Calculated properties

ZrTiGe2Sb2 (No. 99); r²SCAN; number of 4d electrons per zirconium atom in filled states 3.2; Zr 4d-band center vs. E_F (occupied states) -2.04 eV; number of 3d electrons per titanium atom in filled states 3.0; Ti 3d-band center vs. E_F (occupied states) -1.51 eV; number of 4s electrons per germanium atom in filled states 1.4; Ge 4s-band center vs. E_F (occupied states) -8.46 eV
wurtzite CdSe (P63mc), +2% biaxial strain in the (10-10) plane, other dimensions held; Stillinger-Weber (force field); E(ε) − E(0) 8.616 meV atom⁻¹; average in-plane normal stress (+ tensile, − compressive) 2.421 GPa
Fe5Co2 (I4/mmm); r²SCAN; number of 3d electrons per iron atom in filled states 6.8; Fe 3d-band center vs. E_F (occupied states) -2.55 eV; number of 3d electrons per cobalt atom in filled states 7.7; Co 3d-band center vs. E_F (occupied states) -3.01 eV
Na2YScS4 (No. 10); GGA-PBEsol; m_h* (harmonic average over directions) 0.506 m_e; VRH shear modulus G 33.84 GPa; isotropic Young's modulus in the Voigt–Reuss–Hill (VRH) scheme 83.40 GPa; highest Γ-point phonon frequency of the simulation cell 305.5 cm-1; ν_H 0.232; v_L (polycrystal) 5.630 km/s
TiV2MoO6 (No. 146), +2.4% equibiaxial strain in (11-20); r²SCAN (remark: doubtful); atomic volume 10.6 Å³ per atom
Ba3TiN3 (P63/m); r²SCAN; largest atomic magnetic moment 0.29 μ_B; magnetisation μ_0M 0.00 T; energy of the lowest non-ferromagnetic order relative to the ferromagnetic state -14 meV per magnetic atom
YGa2 on Si(110); r²SCAN; interfacial energy σ 0.76 J/m2
Rb2Y2SnS6 (No. 12); r²SCAN+rVV10; effective mass of holes in the b direction 0.64 m_e; a-axis hole effective mass 1.5 m_e; m_h* (⊥ ab plane) 29 m_e
Y11Pd4Al9 (No. 65); r²SCAN; minimum Y–Pd interatomic distance 2.80 Å; d_NN(Al–Al) 2.85 Å; minimum Pd–Al interatomic distance 2.88 Å; minimum Y–Al interatomic distance 3.12 Å
K2LiNpS4 (No. 10); r²SCAN; energy above the convex hull 82 meV atom⁻¹; cohesive energy (E_coh) 3.98 eV atom⁻¹; density 3.78 g cm⁻³; spin-orbit-corrected formation energy per atom -1.556 eV atom⁻¹
Fe4Ni (No. 166); r²SCAN; largest atomic magnetic moment 2.98 μ_B; magnetisation μ_0M 2.42 T; abs(P(E_F)) 55 %; energy of the lowest non-ferromagnetic order relative to the ferromagnetic state 138 meV per magnetic atom; vs experimental value: Fe0.8Ni0.2 (alloy): saturation moment per atom = 2.22 μB
Cs2CuAsCl6 (Fm-3m); GGA-PBEsol; density 4.080 g cm⁻³; average nearest-neighbor distance 2.697 Å; a-axis length 10.02 Å
Cu3Al5 (No. 25); GGA-PBEsol; atomic volume 13.9 Å³ per atom
Ca5YMg6 (No. 71); r²SCAN; number of 4d electrons per yttrium atom in filled states 2.8; Y 4d-band center vs. E_F (occupied states) -0.94 eV
ZrNb3C4 (No. 139); LDA; mean density of states in a window of roughly ±0.2 eV centred on E_F 0.345 states/eV per atom
CrRuFeAl (No. 216); TM; enthalpy of formation -0.21 eV atom⁻¹